First-principles data

r²SCAN predicts that nickel monoboride [P2₁2₁2₁] has a formation energy of -0.1 eV atom⁻¹. In experiments on NiB (orthorhombic, Cmcm), the formation enthalpy is -46.4 kJ/mol (298 K).
r²SCAN predicts that NbCrB₃ [Cmcm] has a formation energy of -0.6 eV atom⁻¹.
r²SCAN+U gives a disordered solid solution of In₂V₀.₁₂₅Ti₀.₈₇₅O₅ [Pnma] a formation energy of -2.4 eV atom⁻¹.
SevenNet-0 (machine-learned potential) predicts that Ba₃Hf₂PbO₉ [P3̄m1] has a formation energy of -2.9 eV atom⁻¹.